DFT results

| compound | space group | case | method | remark | result |
|---|---|---|---|---|---|
| La2PdPtSn4 | Pm, No. 6 | - | DFT (r2SCAN) | - | stiffness coefficient c11 105 GPa; stiffness coefficient c12 51.1 GPa; stiffness coefficient c13 71.1 GPa; stiffness coefficient c22 126 GPa; stiffness coefficient c23 79.1 GPa; stiffness coefficient c33 134 GPa |
| InRuSc3 | Fmmm, No. 69 | - | DFT (r2SCAN) | - | stiffness coefficient c44 37.8 GPa; stiffness coefficient c55 20.4 GPa; stiffness coefficient c66 1.4 GPa |
| Y6Bi3Sb2Se | C2/m | - | r2SCAN+rVV10 | - | ε_2 at 0.5 eV excluding the intraband (Drude) term 0.69; ε_2 at 0.75 eV excluding the intraband (Drude) term 1.5; ε_2 at 1 eV excluding the intraband (Drude) term 3.9; ε_2 at 1.25 eV excluding the intraband (Drude) term 8.0; ε_2 at 1.5 eV excluding the intraband (Drude) term 8.8; ε_2 at 2 eV excluding the intraband (Drude) term 11 |
| Au2Se4SnSr | I222, No. 23 | (0 1 0) facet, 19.7 Å slab | DFT (r2SCAN) | - | surface EA 4.2 eV |
| antiperovskite BrORb3 | - | n-type carriers | HSE06+SOC | - | maximum S²σ/τ at 300 K 2.5 ×10¹⁰ W/(m K² s); maximum S²σ/τ at 600 K 7.0 ×10¹⁰ W/(m K² s); maximum S²σ/τ at 900 K 13 ×10¹⁰ W/(m K² s) |
| MgHf2Al3 | P63/mmc | - | DFT (r2SCAN) | - | bulk modulus B_0 111 GPa |
| Bi2NY4 | I4/mmm, No. 139 | - | r2SCAN+rVV10 | - | main component V_zz of the EFG tensor at Bi -7.86 ×10²¹ V/m²; Bi quadrupolar asymmetry parameter η_Q 0.00; Bi NQCC (absolute value) 80.2 MHz; highest ν_NQR(Bi) 13.4 MHz; main component V_zz of the EFG tensor at N 3.78 ×10²¹ V/m²; N quadrupolar asymmetry parameter η_Q 0.00 |
| Al2Cd2Te5 | P-3m1, No. 164 | - | r2SCAN+D4 with the gap of HSE06, with independent particles | - | film extinction coefficient at 248 nm 2.47; film refractive index at 248 nm 2.18 |
| Au4CuMg | C2/m, No. 12 | - | DFT (r2SCAN) | - | ε_2 at 0.5 eV excluding the intraband (Drude) term 78; ε_2 at 0.75 eV excluding the intraband (Drude) term 31; ε_2 at 1 eV excluding the intraband (Drude) term 19; ε_2 at 1.25 eV excluding the intraband (Drude) term 18; ε_2 at 1.5 eV excluding the intraband (Drude) term 11; ε_2 at 2 eV excluding the intraband (Drude) term 7.2 |
| Ge3Ni2Zr | I4/mmm, No. 139 | - | DFT (r2SCAN) | - | main component V_zz of the EFG tensor at Zr 0.83 ×10²¹ V/m²; Zr quadrupolar asymmetry parameter η_Q 0.00; Zr NQCC (absolute value) 3.55 MHz; highest ν_NQR(Zr) 1.06 MHz |
| As5Co5Ta4 | I-4, No. 82 | - | r2SCAN+SOC | The undoped crystal's own electrons and holes change the coefficient by 10 μV/K or more up to 10¹⁹ per cm³ at 900 K, and the second set's often at heavier doping and lower temperature too. Those values, of which some even have their sign reversed, hang on the gap, and on giving electrons and holes the same relaxation time. r2SCAN usually makes a gap too narrow. HSE06 gives these bands a gap of 1.81 eV; The holes are so heavy that they may hop rather than move in bands, which the calculation assumes | intrinsic Seebeck coefficient along the a axis at 900 K -708 μV K⁻¹; Seebeck coefficient S_c of the undoped material at 900 K -602 μV K⁻¹ |
| CuGa3P2Se2 | P-4m2, No. 115 | - | HSE06+SOC | - | undoped Seebeck coefficient at 900 K -560 μV K⁻¹ |
| Cs3B6H12Se4Br | P63mc | interstitial H, in equilibrium with the phases into which the crystal would decompose | r2SCAN with HSE06 band edges | - | formation energy with the Fermi level at midgap 1.10 eV |
| V3O3(PO4) | R3m | - | r2SCAN+U | - | saturation magnetic polarisation J_s 0.54 T |
| Al0.25Ga0.75As/Al0.6875Ga0.3125As0.625P0.375, pseudomorphic on GaAs(001) | - | - | HSE06+SOC | - | conduction band discontinuity ΔE_c (positive if higher in Al0.6875Ga0.3125As0.625P0.375) -0.096 eV; valence band discontinuity ΔE_v (positive if higher in Al0.25Ga0.75As) 0.379 eV; calculated band gap E_g of Al0.25Ga0.75As 1.623 eV; calculated band gap E_g of Al0.6875Ga0.3125As0.625P0.375 1.906 eV |
| ordered Rb0.25Li0.75O | C2/m, No. 12 | - | DFT (r2SCAN) | - | ΔH_f -1.3 eV/atom |
| RuCoNi2Si8 | R-3m | at 6 GPa | DFT-LDA | - | calculated energy gap 0.0 eV |
| Gd0.75Y0.25TaO4 | C2/c, No. 15 | disordered solid solution | DFT (r2SCAN) | - | average Gd–O nearest-neighbor distance 2.40 Å; average Y–O nearest-neighbor distance 2.37 Å |
| Heusler FeCo2Ge | Fm-3m | - | OFR2 | - | density of states within about 0.4 eV of the Fermi energy 0.852 states/eV per atom; largest local magnetic moment (spin contribution) 2.958 Bohr magnetons |
| ordered Cd0.25Zn0.75O | Pmn21, No. 31 | - | DFT (r2SCAN) | - | rms atomic displacement of cadmium per Cartesian direction at 298 K 0.102 Å; rms atomic displacement of zinc per Cartesian direction at 298 K 0.092 Å; rms atomic displacement of oxygen per Cartesian direction at 298 K 0.092 Å |
| BiEu3Hf4O14 | R-3m, No. 166 | - | DFT (r2SCAN) | - | valence band edge splitting ΔE_v between spin channels 0.33 eV; opposite-spin CBM relative to the overall CBM 3.38 eV |
| CeH2O6P2 | P-3m1, No. 164 | 2D sheet, 1 ML | MACE-MPA-0+D3(BJ) (machine-learned potential) | - | cleaving energy 0.3 J m-2 |
| B2C2Ca | I4/mcm, No. 140 | interstitial C, at the allowed chemical potentials that minimize its formation energy | r2SCAN with HSE06 band edges | - | formation energy with the Fermi level at midgap 3.74 eV |
| CoGe4Ir3La2 | P-4m2, No. 115 | - | DFT (r2SCAN) | - | Ir 5d orbital occupancy per atom 8.1; centre of gravity of the occupied Ir 5d states with respect to the Fermi energy -2.90 eV; Ge 4s orbital occupancy per atom 1.4; centre of gravity of the occupied Ge 4s states with respect to the Fermi energy -9.26 eV; Ge 4p orbital occupancy per atom 2.8; centre of gravity of the occupied Ge 4p states with respect to the Fermi energy -3.71 eV |